Simulation summary

- tetragonal WSi2: isotropic Eliashberg theory in PBEsol, with spin-orbit coupling Tc (iso. Eliashberg, w/ SOC) 0.0 K
- Li3Hg3Sn in Cmmm: r²SCAN+rVV10 magnetization M 0.0 μ_B/atom
- Mg4AlB10 in P6/mmm: r²SCAN orbital-resolved DOS at EF for Al 3p (eV⁻¹ per Al atom) 0.045, orbital-resolved DOS at EF for B 2p (eV⁻¹ per B atom) 0.24
- Zr4RuN2 in Cmcm: r²SCAN minimum zirconium–nitrogen bond distance d_min 2.26 Å, minimum zirconium–ruthenium bond distance d_min 2.61 Å
- hexagonal calcium copper antimonide CaCuSb(10-10) in P6_3/mmc, slab: large: r²SCAN adsorption energy E_ads of O at the r2SCAN level 0.16 eV
- trigonal nickel cobalt telluride NiCo2Te6 in P-31m: HSE calculated energy gap 0.0 eV
- tetragonal SmBi2O4Br in P4/mmm, neutral H_i, 32-atom simulation cell: GGA-PBEsol density of states within about 0.4 eV of the Fermi energy 0.727 states/eV per atom, DOS spin polarization near EF 97.53 %, total spin magnetic moment of the cell 20.86 μB, largest on-site spin moment 5.104 μB
- rhombohedral intermetallic BaPdZnAl in R3m: r²SCAN Drude plasma frequency 4.91 eV, r.m.s. Fermi speed 5.96 ×10⁵ m/s, bulk resistivity × electron mean free path 13.8 ×10⁻¹⁶ Ω m², minimum plasma frequency 2.09 eV, maximum plasma frequency 5.83 eV, resistivity × MFP along the best axis 10.2 ×10⁻¹⁶ Ω m²
- orthorhombic AuAsTe in Pca2_1, p-type conduction: HSE06+SOC Seebeck coefficient at 900 K and a carrier concentration of 1e+18 cm⁻³ 89 μV K⁻¹, Seebeck coefficient at 900 K and a carrier concentration of 1e+19 cm⁻³ 466 μV K⁻¹, Seebeck coefficient at 900 K and a carrier concentration of 1e+20 cm⁻³ 306 μV K⁻¹, Seebeck coefficient at 900 K and a carrier concentration of 1e+21 cm⁻³ 135 μV K⁻¹
- monoclinic chromium tungsten manganese oxide CrWMn2O8 in C2/m, 2/2 superlattice: MACE-MPA-0 (machine-learned potential) bulk modulus 44 GPa
- orthorhombic ordered Ba0.5Sr0.5Au5 in Pmmm: r²SCAN abs. cross section per particle volume (small sphere in water, 400–700 nm) 28 μm²/μm³, abs. cross section per particle volume (small sphere in water, 700–1350 nm) 6.7 μm²/μm³
- orthorhombic cesium rubidium indium phosphide Cs2RbInP2 in Ibam, H_i, at the defect's most favorable μ limit: r²SCAN+rVV10 with HSE06 band edges defect formation energy at mid-gap 0.71 eV